DFT results

Crystal; Space group; Functional; Computed smallest direct band-gap energy E_g,dir [eV]
CrCoLi4O6; C2; HSE06; 2.36